[DFT (r2SCAN)] Sc2ZnS4 (space group Fd-3m): mean phonon frequency (Zn) = 139 cm-1, mean phonon frequency (Sc) = 215 cm-1, mean phonon frequency (S) = 247 cm-1
[DFT (r2SCAN)] AlLaBaO4 (space group P2_12_12_1), at 600 kelvin: median free path (heat carriers) = 11 nm, median speed (heat carriers) = 2.5 km/s, median lifetime (heat carriers) = 3.3 ps
[r2SCAN+SOC] IrNbTa2 (space group Fm-3m): density of states within about 0.2 eV of the Fermi level = 0.308 states/eV per atom, mean Fermi velocity = 3.210 10⁵ m/s
[hybrid DFT (HSE06)] Na2UF8 (space group I4/mmm): calculated band gap = 4.7 eV
[DFT (r2SCAN)] IrMgKH6 (space group P312): nearest neighbours (Ir–H) = 1.66 Å, nearest neighbours (Mg–H) = 2.04 Å, nearest neighbours (K–H) = 2.55 Å
[DFT (r2SCAN)] weberite-type TaLa3O7 (space group Cmcm): density = 7.14 g/cm³, energy above competing phases = -52 meV/atom, cohesive energy = 7.25 eV/atom
[r2SCAN + spin-orbit coupling] HoKS2 (space group R-3m), CB electrons: highest power factor over relaxation time (300 K) = 12 ×10¹⁰ W/(m K² s), highest power factor over relaxation time (600 K) = 34 ×10¹⁰ W/(m K² s), highest power factor over relaxation time (900 K) = 62 ×10¹⁰ W/(m K² s)
[r2SCAN+rVV10] AgReBr6 (space group R-3): plasma frequency = 1.18 eV, rms Fermi velocity = 1.91 ×10⁵ m/s, resistivity times mean free path = 70.6 ×10⁻¹⁶ Ω m², lowest plasma frequency = 1.13 eV, highest plasma frequency = 1.28 eV, resistivity times mean free path along best axis = 60.8 ×10⁻¹⁶ Ω m²
[r2SCAN+rVV10 with HSE06 band edges] PbS(100) [Fm-3m] on a CuGaO2(01-12) [R-3m] substrate: valence offset (film less substrate) = 0.737 eV, conduction offset (film less substrate) = -1.26 eV
[DFT (r2SCAN)] CuRu6Ta5 (space group Immm) (remark: metallic, and in good metals electrons carry most of the heat): bulk over shear modulus = 3.12, longitudinal sound speed = 5.14 km/s, transverse sound speed = 2.44 km/s, mean sound speed = 2.74 km/s, Debye temperature = 329 K, minimum lattice thermal conductivity = 0.91 W/(m K)
[hybrid DFT (HSE06)] cubic In2O3, Ru_{In} defect, Wyckoff position 8a (0, 0, 0): transition level above valence band (+2/+1) = 1.23 eV, transition level below conduction band (+2/+1) = 1.36 eV, transition level above valence band (+1/0) = 2.31 eV, transition level below conduction band (+1/0) = 0.28 eV
[hybrid DFT (HSE06)] ordered Mg0.25Cd0.75S (space group P-43m), Er_{Cd} defect (remark: 4f levels left out): transition level above valence band (+1/0) = 2.65 eV, transition level below conduction band (+1/0) = 0.04 eV
[DFT (r2SCAN)] Cu4LaCa (space group Immm): volume = 20 Å³ per atom
[r2SCAN+rVV10] AgMg(110)/baddeleyite-structured ZrO2(−111) interface (remark: this method failed a lab check: a work of adhesion's change between two substrates): work of separation = 0.90 J/m², work of adhesion (at most twice the metal's surface energy) = 0.90 J/m², contact angle = 100 degrees
[DFT (r2SCAN)] In3PtPd2La3 (space group P-62m): electrons per atom (filled shells, Pt 5d) = 8.9, band centre from the Fermi level (filled shells, Pt 5d) = -3.30 eV, electrons per atom (filled shells, In 5s) = 1.2, band centre from the Fermi level (filled shells, In 5s) = -5.56 eV, electrons per atom (filled shells, In 5p) = 2.0, band centre from the Fermi level (filled shells, In 5p) = -2.25 eV
[r2SCAN+rVV10] PaCe2Rb3Te6 (space group C2/m): states at the Fermi level = 0.66 per eV per atom
[hybrid DFT (HSE06)] Ca2Pt3Sn (space group R-3m) (remark: doubtful: it includes the strain energy of another functional's geometry): formation energy = -1.0 eV per atom
[DFT (r2SCAN)] cubic perovskite MgRbF3 (space group Pm-3m): mean electron effective mass = 0.48 electron masses
[DFT (r2SCAN)] Y3AgO6 (space group P-1): rms displacement along one axis at 298 K (Ag) = 0.063 Å, rms displacement along one axis at 298 K (Y) = 0.071 Å, rms displacement along one axis at 298 K (O) = 0.079 Å
[r2SCAN + spin-orbit coupling] Al5C3N (space group P6_3mc), CB electrons (remark: The undoped crystal's own electrons and holes change the coefficient by 10 μV/K or more up to 10¹⁸ per cm³ at 900 K, and the second set's often at heavier doping and lower temperature too. Those values hang on the gap, and on giving electrons and holes the same relaxation time. r2SCAN usually makes a gap too narrow. HSE06 gives these bands a gap of 1.62 eV): Seebeck coefficient at 600 K (doping 1e+18 per cm³) = -578 μV/K, Seebeck coefficient at 600 K (doping 1e+19 per cm³) = -381 μV/K, Seebeck coefficient at 600 K (doping 1e+20 per cm³) = -195 μV/K, Seebeck coefficient at 600 K (doping 1e+21 per cm³) = -52 μV/K
[DFT (r2SCAN)] PtLa2 (space group C2/m): net spin moment (with spin-orbit coupling) = 0.49 μB per formula unit
[DFT (r2SCAN)] Hg5Na (space group P6/mmm): shear modulus = 3 GPa, Young's modulus = 8 GPa
[DFT (r2SCAN)] C15 W2Hf: net magnetic moment = 0.0 μB per atom
[DFT (r2SCAN)] Sn4Rh3NiCa2 (space group P-4m2): mean Bader charge (Ca) = 1.45 e, mean Bader charge (Ni) = -0.40 e, mean Bader charge (Rh) = -1.09 e, mean Bader charge (Sn) = 0.19 e
[r2SCAN+rVV10] NaVO2(IO3)2·H2O (space group P2_1): calculated least direct gap with spin-orbit coupling = 3.37 eV
[hybrid DFT (HSE06)] TiMn2O6 (space group P4_2/mnm): calculated least direct gap = 1.92 eV
[hybrid DFT (HSE06)] IrGe (space group P2_13): lowest optical phonon at the zone centre (negative if imaginary) = 97.61 cm⁻¹
[r2SCAN + spin-orbit coupling] InPSeS3 (space group P1), p-type conduction: Seebeck coefficient at 300 K (doping 1e+18 per cm³) = 476 μV/K, Seebeck coefficient at 300 K (doping 1e+19 per cm³) = 282 μV/K, Seebeck coefficient at 300 K (doping 1e+20 per cm³) = 121 μV/K, Seebeck coefficient at 300 K (doping 1e+21 per cm³) = 75 μV/K
[optB88-vdW] AuPtNb2 (space group P4/mmm): formation energy = -0.3 eV per atom
[DFT (r2SCAN)] Ga2NiFe5 (space group I4/mmm), under biaxial strain of -3% in the (100) plane, other dimensions fixed (remark: without LO-TO splitting): highest zone-center phonon frequency = 352 cm⁻¹
[DFT (r2SCAN)] Ga5Ba3 (space group P6_3/mmc): plasma frequency = 2.64 eV, rms Fermi velocity = 4.45 ×10⁵ m/s, resistivity times mean free path = 34.0 ×10⁻¹⁶ Ω m², lowest plasma frequency = 2.42 eV, highest plasma frequency = 3.03 eV, resistivity times mean free path along best axis = 23.9 ×10⁻¹⁶ Ω m²
[DFT (r2SCAN)] MnRh2Pt (space group P4/mmm): largest spin moment within a sphere = 3.88 μB